LDA predicts that Cs2KRbTe2 [P-4m2] has a unit cell volume (6 atoms) of 295.1 Å³ and a volume per atom of 49.19 Å³. vdW-DF2 predicts that Mg2SnSiN4 [I-4] has a unit cell volume (16 atoms) of 206.3 Å³. PET-OMat-S (machine-learned potential) predicts that IrCuAl3 [P3m1] has a unit cell volume (5 atoms) of 77.73 Å³. PET-MAD-S 1.6+D3(BJ) (machine-learned potential) gives zinc-blende AlP a cell volume of 161.9 Å³ and a number of atoms in the cell of 8. MACE-MPA-0 (machine-learned potential) predicts that Cr3Ge [Pm-3m] has a volume of the conventional unit cell of 49.30 Å³, a number of atoms in the cell of 4 and a volume per atom of 12.33 Å³. HSE predicts that IrS2 [Pnma] has a cell volume (Z = 8) of 395.8 Å³ and a volume per atom of 16.49 Å³. OFR2 predicts that B1 ScN has a cell volume V (8 atoms) of 90.28 Å³. vdW-DF gives Ca4MgCdP2As2 [Cm] a unit-cell volume of 519.9 Å³ and a number of formula units Z of 2.